DFT results

According to r2SCAN+D3(BJ), rock-salt InSe in Fm-3m has a unit cell volume (8 atoms) of 197.6 Å³ and a volume per atom of 24.70 Å³.
According to MS-PBEl, Zr3Rh2PdIn3 intermetallic in P-62m has a volume of the unit cell of 171.0 Å³ and a number of formula units Z of 1.
At the PBE+D3(BJ) level, ordered GaTe0.25Se0.5S0.25 in R3m shows a unit cell volume (hexagonal axes, 24 atoms) of 599.9 Å³.
According to MEAM (force field), TiNi2 in Immm (remark: doubtful: it relaxed to a cell whose proportions differ from the given one's by over 8%) has a volume of the unit cell (Z = 2) of 76.69 Å³.
At the r2SCAN level, the praseodymium zirconium titanium arsenide Pr2ZrTiAs2 in P-4m2 shows a unit-cell volume of 139.6 Å³ and a number of formula units Z of 1.
According to r2SCAN, CuAuCdGeTe4 in I-4 has a volume of the unit cell (16 atoms) of 481.1 Å³.
At the LDA level, nickel bromide in R-3m shows a cell volume V (hexagonal axes) of 193.7 Å³, a number of formula units Z of 3 and a volume per atom of 21.53 Å³.
At the LDA level, TlHBr2 in I4/mcm shows a cell volume of 395.5 Å³ and a number of atoms in the cell of 16.